Simulation summary

At the r²SCAN level, HfGa2Al (#123) shows a spin polarisation of the current, negative for the minority spin of 0.00 %, a lowest plasma frequency of any direction of 7.28 eV, a highest plasma frequency of any direction of 7.76 eV, a resistivity times mean free path of 9.2 10⁻¹⁶ Ω m², a resistivity times mean free path, along the best axis of 8.9 10⁻¹⁶ Ω m² and a resistivity times mean free path, along the worst axis of 10.0 10⁻¹⁶ Ω m². At the r²SCAN level, LaMg9Pd3 (#12) shows a field gradient Vzz (La) of 6.73 ×10²¹ V/m², a field gradient's asymmetry (La) of 0.06, a quadrupole coupling size (La) of 33.5 MHz and a highest NQR line (La) of 7.18 MHz.